First-principles data

When Ga2AlN3 (space group P3m1, No. 156) (at p = 10 GPa) is calculated with G0W0+BSE, the refractive index at 589 nm including excitonic effects is 2.196. When AlBN2 (space group P3m1, No. 156) is calculated with G0W0+BSE, the refractive index at 589 nm including excitonic effects is 2.151. We ran G0W0+BSE on Na2SrSiO4 (space group I-42m, No. 121) and found that its refractive index at 589 nm including excitonic effects is 1.737.